Simulation summary

r2SCAN meta-GGA predicts that Cs2Sr2(CO3)3 (I213) has an effective mass of electrons of 1.50 m_0.
r²SCAN+rVV10 predicts that C15H13ClN2O2 (P-1) has an effective mass of electrons of 6.50 m_0.
r²SCAN+rVV10 gives Rb2AgYCl6 (rubidium silver yttrium chloride) (P21/c) an effective mass of electrons of 0.84 m_0.
r2SCAN meta-GGA gives Ba2TcO4 (barium technetium oxide) (I4/mmm) an effective mass of electrons of 0.69 m_0.